Bi2Pb2S3Se2 in P-3m1
functional: r2SCAN+rVV10
mn* parallel to the (001) plane: 0.17 m_0
electron effective mass along the c axis: 0.61 m_0

Cs2HfI2Br4 in I4/mmm
functional: r2SCAN+rVV10
mn* parallel to the (001) plane: 2.0 m_0
electron effective mass along the c axis: 0.91 m_0

berlinite (AlPO4) in P3121
functional: r²SCAN
mn* parallel to the (001) plane: 0.52 m_0
electron effective mass along the c axis: 0.51 m_0

Ca2CuFeO3S in P4/nmm
functional: r²SCAN
mn* parallel to the (001) plane: 8.8 m_0

HISeU in R3m
functional: r2SCAN+rVV10
mn* parallel to the (001) plane: 1.6 m_0

O3PtSe in P2_1/m
functional: r2SCAN+rVV10
effective electron mass at 17° to the a direction: 1.0 m_0
conduction-band effective mass along b: 2.5 m_0
electron effective mass along a direction 17° from the reciprocal axis c*: 4.7 m_0

NaO6Sr3U in R-3c
functional: r2SCAN+U
mn* parallel to the (001) plane: 5.3 m_0
electron effective mass along the c axis: 2.6 m_0

C4H8N6 in P2_1/c
functional: r2SCAN+rVV10
electron effective mass me* at 4° from c: 2.3 m_0
conduction-band effective mass along b: 3.9 m_0
me* (4° from a*): 26 m_0

Bi4Hf3Pt4 in I-42m
functional: r²SCAN
mn* parallel to the (001) plane: 0.19 m_0
electron effective mass along the c axis: 0.44 m_0

Ag2Cl8Cu3 in P-1
functional: r²SCAN
electron effective mass me* (7° off the b-axis): 4.3 m_0

Al7GaO12 in R-3
functional: r²SCAN
mn* parallel to the (001) plane: 0.42 m_0
electron effective mass along the c axis: 0.45 m_0

CrKS3 in Immm
functional: r2SCAN+rVV10
a-axis electron effective mass: 2.7 m_0
electron effective mass along the c axis: 9.1 m_0
conduction-band effective mass along b: 9.3 m_0